First-principles data

Q: What does GGA-PBEsol give for rhombohedral F3Ti?
A: The volume of the conventional unit cell (hexagonal axes) is 355.9 Å³, the number of formula units Z is 6 and the volume per atom is 14.83 Å³.

Task: estimate the GGA-PBEsol result for K4CdAs2 (R-3m).
Answer: unit cell volume (hexagonal axes) 786.3 Å³, number of formula units Z 3 and volume per atom 37.44 Å³

Task: estimate the PET-OMat-S (machine-learned potential) result for MgTe2Ti (No. 194).
Answer: volume of the conventional unit cell 192.9 Å³, number of formula units Z 2 and volume per atom 24.12 Å³

Q: What does r2SCAN meta-GGA give for CaSi2 (P4332)?
A: The cell volume V is 257.0 Å³, the number of atoms in the cell is 12 and the volume per atom is 21.42 Å³.